First-principles data

NaBiS2 in C2/c by r2SCAN+rVV10 => magnetic moment 0.00 μB per formula unit
ScBi<sub>2</sub>FeO<sub>6</sub> in C2/m by DFT (PBEsol) (remark: another spin order may be lower) => magnetic moment 2.81 μB per formula unit
MnGaB in Cmcm by DFT (r2SCAN) => magnetic moment 0.00 μB per formula unit
MnCoPtNi in Pmmm by AM05 (remark: another spin order may be lower) => magnetic moment 4.36 μB per formula unit
NiSn<sub>3</sub>V<sub>16</sub>O<sub>48</sub> in P1 by DFT (r2SCAN) => magnetic moment 0.00 μB per formula unit
CoPd in P4/mmm by OFR2 => magnetic moment 2.26 μB per formula unit
CaCrSiO5 in C2/c by r2SCAN+U (remark: the magnetic order is undecided) => magnetic moment 2.0 μB per formula unit
VGaCo<sub>2</sub> in P4/mmm by DFT (PBEsol) => magnetic moment 1.95 μB per formula unit